Computed values

According to r²SCAN, the (110) surface of Tb3InN (space group Pm-3m) (ending in half a plane of Tb over TbInN) has a directionally averaged tensile surface stress of 1.4 N/m.
According to r²SCAN, BaB6 (111) (space group Pm-3m) (terminated by 3 B over Ba) has a directionally averaged tensile surface stress of 0.7 N/m.